Crystal, Symmetry, Theory, Onset of strong absorption (10 per μm) [eV], Reflectance at 589 nm [%], Refractive index at 589 nm, Extinction coefficient at 589 nm, Refractive index at 193 nm, Extinction coefficient at 193 nm
trigonal Pb₅HgS₃Te₃, "P3m1, no. 156", PBEsol, 0.881, 60.04, 5.314, 3.650, 1.231, 1.704
wolframite-type NiWO₄, -, r²SCAN, 3.008, 23.00, 2.841, 0.071, 1.723, 1.242